crystal  space group  method  result
ordered Cs0.25K0.25Na0.5I  No. 10  r2SCAN+rVV10  unit cell volume 325.7 Å³; number of atoms in the cell 8
rock-salt MgO  -  AM05  unit cell volume (8 atoms) 75.28 Å³
In2O5Si  No. 63  GGA-PBEsol  volume of the unit cell (Z = 4) 389.0 Å³
Al2WZn  No. 119  GGA-PBEsol  conventional cell volume 115.4 Å³; number of formula units Z 2
ordered In0.2Al0.8N  No. 44  N12  volume of the conventional unit cell 219.7 Å³; number of atoms in the cell 20
B4BaO7  No. 40  r²SCAN  unit cell volume (Z = 4) 624.5 Å³; volume per atom 13.01 Å³
C2FeNiTb2  No. 132  r²SCAN  volume of the conventional unit cell 186.4 Å³; number of formula units Z 2; volume per atom 15.53 Å³
Heusler AlCu2Sc  -  SOGGA  unit-cell volume 229.3 Å³; number of formula units Z 4